With r²SCAN, we obtain for EuNiGe3 (space group I4mm, no. 107) a 11 component of the elastic stiffness tensor in Voigt notation of 147 GPa, a 12 component of the elastic stiffness tensor in Voigt notation of 63.2 GPa, a 13 component of the elastic stiffness tensor in Voigt notation of 59.8 GPa, a 33 component of the elastic stiffness tensor in Voigt notation of 153 GPa, a 44 component of the elastic stiffness tensor in Voigt notation of 49.4 GPa and a 66 component of the elastic stiffness tensor in Voigt notation of 51.4 GPa.